r2SCAN+SOC predicts that OsLuH6 [R-3m] (remark: another spin order may be lower) has a magnetic moment of 0.78 μB/formula unit.